formula; space group; functional; result
Rb2CaH4; I4/mmm; r²SCAN+rVV10; net spin moment 0.00 μ_B/atom
trigonal Sn₂S₃Se; P3m1; LDA; harmonic mean of the directional hole effective masses 0.540 m_e